{"compound": "trigonal Na2Li2Cu3Ge2C6", "space_group": "P-3m1", "method": "DFT-PBEsol", "volume of the conventional unit cell (Z = 1) [Å³]": 209.7, "volume per atom [Å³]": 13.98}
{"compound": "trigonal K2Pt3", "space_group": "P-3m1", "method": "r²SCAN+rVV10", "unit cell volume (5 atoms) [Å³]": 174.4}
{"compound": "B2 ZrIr", "method": "DFT-PBEsol", "cell volume V (Z = 1) [Å³]": 34.90}
{"compound": "tetragonal BaAgGa6", "space_group": "P4/mmm", "method": "PET-OMat-S (machine-learned potential)", "volume of the conventional unit cell (8 atoms) [Å³]": 176.0}
{"compound": "orthorhombic lithium cesium sulfate", "space_group": "Pnma", "method": "vdW-DF-cx", "unit-cell volume (28 atoms) [Å³]": 453.9}
{"compound": "BaGa4O7", "space_group": "P-31c", "method": "DFT-r2SCAN", "cell volume (24 atoms) [Å³]": 306.5}
{"compound": "rhombohedral ordered In0.5Al1.5O3", "space_group": "R3", "method": "DFT-PBEsol", "conventional cell volume (hexagonal axes) [Å³]": 284.4, "number of atoms in the cell": 30}
{"compound": "β-HgS", "space_group": "F-43m", "method": "DFT-PBEsol", "conventional cell volume (Z = 4) [Å³]": 204.2, "volume per atom [Å³]": 25.53}
{"compound": "orthorhombic ScZr2AgCu2Al3", "space_group": "Amm2", "method": "DFT-r2SCAN", "volume of the unit cell (Z = 2) [Å³]": 310.9}
{"compound": "rhombohedral Au3Cu2", "space_group": "R-3m", "method": "DFT-HSE06", "unit-cell volume (hexagonal axes) [Å³]": 234.5, "number of formula units Z": 3, "volume per atom [Å³]": 15.64}
{"compound": "orthorhombic NbPt2", "space_group": "Immm", "method": "MACE-MPA-0 (machine-learned potential)", "volume of the unit cell (6 atoms) [Å³]": 97.72}
{"compound": "antiperovskite Ca3NBi", "method": "DFT-PBEsol", "volume of the unit cell (Z = 1) [Å³]": 114.1}